Calculated properties

Within rMS-RPBEl, As(Te) in Ag2GeTe4Zn (space group I-4, No. 82) (1 in 16) (remark: doubtful: it includes the strain energy of another functional's geometry) is found to have a substitution energy E_sub of 0.88 eV. scandium antimonide (100) on an antimony selenide (101) substrate, coincidence cell 2 was studied in r²SCAN+rVV10 with HSE06 band edges (remark: this method failed a lab check: a barrier's change between two metals on one substrate), where its ΦBn equals 0.195 eV and its ΦBp equals 1.15 eV. The (110) surface of La2InGa (space group Fm-3m) (8.1 Å film) was studied in rev-vdW-DF2 (remark: doubtful: it includes the strain energy of another functional's geometry), where its specific surface energy equals 0.98 J/m^2. Within r²SCAN+SOC, F6Pd2Sr (space group C2/m, No. 12) is found to have an energy separation of the spin-split valence bands of 0.00 meV, a spin-splitting coefficient αVB of 0.00 eV Å, a CB spin splitting of 0.00 meV and a CB spin-splitting coefficient α of 0.00 eV Å. Within r2SCAN, LaCoRuGe2 (space group I-4m2) is found to have a Vzz(La) of -10.7 ×10²¹ V/m², a La-site field-gradient asymmetry parameter of 0.00, a La quadrupolar coupling magnitude of 53.3 MHz, a maximum lanthanum nuclear quadrupole resonance (NQR) frequency of 11.4 MHz, a Vzz(Co) of -2.17 ×10²¹ V/m² and a Co-site field-gradient asymmetry parameter of 0.00. Within r²SCAN+rVV10, Ba4GaAs4 (space group P42/nmc) is found to have an absorption cross section per particle volume (C_abs/V) for a small sphere immersed in water, 400 to 700 nm of 9.9 μm²/μm³ and an absorption cross section per particle volume (C_abs/V) for a small sphere immersed in water, 700 to 1350 nm of 4.9 μm²/μm³. Within r2SCAN, a (001)-oriented HfO5Y2 surface (space group Cmcm, No. 63) (Y termination above O, from the bulk band edges) is found to have a surface ionization energy of 4.51 eV. Within r2SCAN, Au3Ga4PtY2 (space group P-4m2, No. 115) is found to have a real part ε1 of the complex permittivity for 633 nm light of -7.1 and an imaginary part of the dielectric function at 633 nm of 16.